Calculated properties

wurtzite AlN [P63mc], P on Al's site by r2SCAN with HSE06 band edges -> zero phonon line (hole capture at charge -2) 4.70 eV, relaxation energy (hole capture at charge -2) 0.84 eV, mean phonon energy (hole capture at charge -2) 70 meV, lower bound on the Huang Rhys factor (hole capture at charge -2) 12.0, classical barrier to nonradiative capture (hole capture at charge -2) 4.42 eV, emission peak if radiative (hole capture at charge -2) 3.85 eV
ordered In0.5Ga0.5N [I-42d], V_Ga center by r2SCAN with HSE06 band edges -> zero phonon line (electron capture at charge +2) 0.87 eV, relaxation energy (electron capture at charge +2) 0.98 eV
h-BN [P63/mmc], Sb on B's site by r2SCAN+rVV10 with HSE06 band edges -> zero phonon line (hole capture at charge -2) 4.66 eV, mean phonon energy (hole capture at charge -2) 76 meV, emission width at 300 K (hole capture at charge -2) 0.64 eV
epsilon-silver vanadium oxide, O_i center by r2SCAN with HSE06 band edges (remark: further charges may be stable) -> zero phonon line (hole capture at charge 0) 1.02 eV, relaxation energy (hole capture at charge 0) 0.56 eV, classical barrier to nonradiative capture (hole capture at charge 0) 0.10 eV, emission peak if radiative (hole capture at charge 0) 0.47 eV
niobia [P1], Mo_Nb center, site 1a at 0.71 0.47 0.0 by r2SCAN with HSE06 band edges (remark: further charges may be stable) -> zero phonon line (hole capture at charge 0) 2.74 eV, relaxation energy (hole capture at charge 0) 0.74 eV, mean phonon energy (hole capture at charge 0) 93 meV, emission peak if radiative (hole capture at charge 0) 2.00 eV, emission width at 300 K (hole capture at charge 0) 0.64 eV
MgZn7Se8 [F-43m], Se on Zn's site, site 4b at 0.5 0.5 0.5 by HSE06 -> zero phonon line (electron capture at charge +1) 1.86 eV, relaxation energy (electron capture at charge +1) 0.49 eV, mean phonon energy (electron capture at charge +1) 23 meV, lower bound on the Huang Rhys factor (electron capture at charge +1) 21.7, classical barrier to nonradiative capture (electron capture at charge +1) 0.96 eV, emission peak if radiative (electron capture at charge +1) 1.37 eV
SnAl4Se7 [Pc], In_Sn center by r2SCAN+rVV10 with HSE06 band edges -> zero phonon line (electron capture at charge 0) 2.06 eV, relaxation energy (electron capture at charge 0) 0.83 eV, mean phonon energy (electron capture at charge 0) 18 meV, lower bound on the Huang Rhys factor (electron capture at charge 0) 47.1, classical barrier to nonradiative capture (electron capture at charge 0) 0.46 eV, emission peak if radiative (electron capture at charge 0) 1.23 eV
scheelite-type strontium molybdate [I41/a], Li_Sr center by r2SCAN with HSE06 band edges -> zero phonon line (electron capture at charge 0) 4.15 eV, relaxation energy (electron capture at charge 0) 1.29 eV, mean phonon energy (electron capture at charge 0) 63 meV, lower bound on the Huang Rhys factor (electron capture at charge 0) 20.6, classical barrier to nonradiative capture (electron capture at charge 0) 1.59 eV, emission peak if radiative (electron capture at charge 0) 2.86 eV
β-gallium(II) sulfide [P63/mmc], As_S center by r2SCAN+rVV10 with HSE06 band edges -> zero phonon line (electron capture at charge 0) 1.78 eV, relaxation energy (electron capture at charge 0) 0.34 eV, mean phonon energy (electron capture at charge 0) 23 meV, lower bound on the Huang Rhys factor (electron capture at charge 0) 14.9, classical barrier to nonradiative capture (electron capture at charge 0) 1.53 eV, emission peak if radiative (electron capture at charge 0) 1.44 eV
calcium metasilicate-walstromite, Li_Ca center, site 2i at 0.41 0.77 0.35 by r2SCAN with HSE06 band edges -> zero phonon line (electron capture at charge 0) 4.98 eV, relaxation energy (electron capture at charge 0) 1.33 eV, mean phonon energy (electron capture at charge 0) 75 meV, lower bound on the Huang Rhys factor (electron capture at charge 0) 17.6, classical barrier to nonradiative capture (electron capture at charge 0) 2.51 eV, emission peak if radiative (electron capture at charge 0) 3.65 eV
ZnGaON [Pca21], C on O's site by r2SCAN with HSE06 band edges -> zero phonon line (electron capture at charge +1) 1.71 eV, relaxation energy (electron capture at charge +1) 0.41 eV, mean phonon energy (electron capture at charge +1) 59 meV, lower bound on the Huang Rhys factor (electron capture at charge +1) 7.1, classical barrier to nonradiative capture (electron capture at charge +1) 1.01 eV, emission peak if radiative (electron capture at charge +1) 1.30 eV
indium vanadate [Cmcm], Si_V center by r2SCAN with HSE06 band edges (remark: further charges may be stable) -> zero phonon line (electron capture at charge 0) 2.84 eV, relaxation energy (electron capture at charge 0) 1.02 eV, mean phonon energy (electron capture at charge 0) 69 meV, lower bound on the Huang Rhys factor (electron capture at charge 0) 14.8, classical barrier to nonradiative capture (electron capture at charge 0) 0.82 eV, emission peak if radiative (electron capture at charge 0) 1.83 eV
ordered Mg0.8Cd0.2S [I-4m2], Li_Mg center, site 4e at 0 0 0.4 by r2SCAN with HSE06 band edges -> zero phonon line (electron capture at charge 0) 2.69 eV, relaxation energy (electron capture at charge 0) 0.87 eV, mean phonon energy (electron capture at charge 0) 32 meV, lower bound on the Huang Rhys factor (electron capture at charge 0) 27.0, classical barrier to nonradiative capture (electron capture at charge 0) 0.96 eV, emission peak if radiative (electron capture at charge 0) 1.82 eV
ordered Ga0.75Al0.25N [P-43m], Ho_Ga center by r2SCAN with HSE06 band edges -> zero phonon line (electron capture at charge +1) 3.47 eV, relaxation energy (electron capture at charge +1) 0.52 eV, mean phonon energy (electron capture at charge +1) 59 meV, lower bound on the Huang Rhys factor (electron capture at charge +1) 8.7, classical barrier to nonradiative capture (electron capture at charge +1) 4.23 eV, emission peak if radiative (electron capture at charge +1) 2.95 eV
Cu2MoSe4 [P-42m], Sm on Cu's site by r2SCAN+rVV10 with HSE06 band edges (remark: further charges may be stable) -> zero phonon line (electron capture at charge +2) 0.93 eV, relaxation energy (electron capture at charge +2) 0.22 eV, mean phonon energy (electron capture at charge +2) 13 meV, lower bound on the Huang Rhys factor (electron capture at charge +2) 16.5, classical barrier to nonradiative capture (electron capture at charge +2) 0.59 eV, emission peak if radiative (electron capture at charge +2) 0.71 eV
LiCl·H2O [Cmcm], H vacancy by r2SCAN with HSE06 band edges -> zero phonon line (electron capture at charge 0) 5.14 eV, relaxation energy (electron capture at charge 0) 2.23 eV, mean phonon energy (electron capture at charge 0) 60 meV, classical barrier to nonradiative capture (electron capture at charge 0) 0.95 eV, emission peak if radiative (electron capture at charge 0) 2.91 eV, emission width at 300 K (electron capture at charge 0) 0.95 eV
CdAg2SiSe2S2 [C2], V_S center by r2SCAN with HSE06 band edges -> zero phonon line (hole capture at charge -1) 1.51 eV, relaxation energy (hole capture at charge -1) 0.36 eV, mean phonon energy (hole capture at charge -1) 20 meV, classical barrier to nonradiative capture (hole capture at charge -1) 0.91 eV, emission peak if radiative (hole capture at charge -1) 1.15 eV, emission width at 300 K (hole capture at charge -1) 0.33 eV
cotunnite-type CaH2 [Pnma], In on Ca's site by r2SCAN with HSE06 band edges (remark: further charges may be stable) -> zero phonon line (hole capture at charge -1) 2.33 eV, relaxation energy (hole capture at charge -1) 0.79 eV, mean phonon energy (hole capture at charge -1) 104 meV, lower bound on the Huang Rhys factor (hole capture at charge -1) 7.6, classical barrier to nonradiative capture (hole capture at charge -1) 0.75 eV, emission peak if radiative (hole capture at charge -1) 1.54 eV
BaZnBO3F [P-6], V_F center by r2SCAN with HSE06 band edges -> zero phonon line (hole capture at charge -1) 3.59 eV, relaxation energy (hole capture at charge -1) 1.53 eV, mean phonon energy (hole capture at charge -1) 49 meV, classical barrier to nonradiative capture (hole capture at charge -1) 0.69 eV, emission peak if radiative (hole capture at charge -1) 2.06 eV, emission width at 300 K (hole capture at charge -1) 0.75 eV
B-Ta2O5 [C2/c], interstitial Ru by DD-RSH-CAM (remark: further charges may be stable) -> zero phonon line (hole capture at charge +2) 2.89 eV, relaxation energy (hole capture at charge +2) 1.07 eV, mean phonon energy (hole capture at charge +2) 64 meV, lower bound on the Huang Rhys factor (hole capture at charge +2) 16.7, classical barrier to nonradiative capture (hole capture at charge +2) 0.78 eV, emission peak if radiative (hole capture at charge +2) 1.82 eV
ScBiO4 [Cmmm], Gd_Bi center by r2SCAN with HSE06 band edges -> zero phonon line (electron capture at charge -1) 0.97 eV, relaxation energy (electron capture at charge -1) 0.81 eV, mean phonon energy (electron capture at charge -1) 50 meV, lower bound on the Huang Rhys factor (electron capture at charge -1) 16.1, classical barrier to nonradiative capture (electron capture at charge -1) 0.01 eV
ordered In0.75Al0.25Sb [I-42m], Sb_i center by r2SCAN+rVV10 with HSE06 band edges -> zero phonon line (hole capture at charge 0) 0.50 eV, relaxation energy (hole capture at charge 0) 0.33 eV
Lu2BaO4 [Pnma], Ce_Lu center, site 4c at 0.07 0.25 0.39 by r2SCAN with HSE06 band edges (remark: further charges may be stable) -> zero phonon line (hole capture at charge 0) 3.15 eV, relaxation energy (hole capture at charge 0) 0.95 eV, mean phonon energy (hole capture at charge 0) 61 meV, lower bound on the Huang Rhys factor (hole capture at charge 0) 15.7, classical barrier to nonradiative capture (hole capture at charge 0) 1.27 eV, emission peak if radiative (hole capture at charge 0) 2.20 eV
Bi2(SO4)(TeO3)2 [C2/c], N on O's site, site 8f at 0.2 0.39 0.01 by r2SCAN with HSE06 band edges (remark: further charges may be stable) -> zero phonon line (electron capture at charge +3) 3.14 eV, relaxation energy (electron capture at charge +3) 1.44 eV, mean phonon energy (electron capture at charge +3) 85 meV, classical barrier to nonradiative capture (electron capture at charge +3) 0.50 eV, emission peak if radiative (electron capture at charge +3) 1.70 eV, emission width at 300 K (electron capture at charge +3) 0.85 eV